DFT results

[PBE+D3(BJ)] CdGeO2Cl2 (Pmm2): volume of the unit cell = 105.0 Å³, number of formula units Z = 1
[MS2] cubic zirconium oxide: volume of the unit cell (Z = 4) = 131.5 Å³, volume per atom = 10.96 Å³